Simulation summary

| Crystal | Space group | System | Method | Result |
|---|---|---|---|---|
| h-BN | P63/mmc | K on B's site | r2SCAN+rVV10 with HSE06 band edges | E_ZPL (electron capture, initial charge 0) 3.14 eV; reorganization energy for electron capture by the q = 0 defect 0.89 eV; mean phonon energy ħω for electron capture at q = 0 78 meV; classical ΔEb for nonradiative electron capture at charge 0 1.43 eV; peak photon energy emitted if electron capture by the 0 charge state is radiative 2.25 eV; PL FWHM (300 K, electron capture, initial charge 0) 0.65 eV |
| rhombohedral In1 O6 Rh1 Sr3 | R3̄c | at 300 K | r²SCAN | lattice thermal conductivity 5.6 W/(m K); lattice thermal conductivity κl in the absence of isotopic disorder 5.6 W/(m K); phonon thermal conductivity for a grain size of 100 nm 4.0 W/(m K); thermal diffusivity of the lattice 2.3 mm²/s; constant-volume volumetric heat capacity ρc_v 2.48 MJ/(m³ K); heat-capacity-weighted anharmonic phonon linewidth as a percentage of frequency 1.9 |